Simulation summary

BaNiCl5 [Immm] was studied in r2SCAN+U+rVV10, where its electron effective mass equals 2.40 m_0.
Within PET-OMat-S (machine-learned potential), antimony replacing molybdenum (SbMo) in A15 Mo3Ge (sublattice concentration 1/24) is found to have a substitutional energy of 2.86 eV.
A hafnium monovacancy (VHf) in Th3P4-type hafnium(IV) nitride was studied in hybrid DFT (HSE06), where its ε(+2/-4) − Ev equals 0.41 eV and its Ec − ε(+2/-4) equals 1.54 eV.
CoSbAsO6 [P-31c] was studied in r2SCAN+U, where its shear modulus G equals 74.7 GPa, its E-modulus equals 193 GPa, its Poisson's ratio σ equals 0.29, its density ρ equals 6.03 g/cc, its bulk modulus −V(∂P/∂V) equals 143 GPa and its Ranganathan–Ostoja-Starzewski anisotropy index equals 0.65.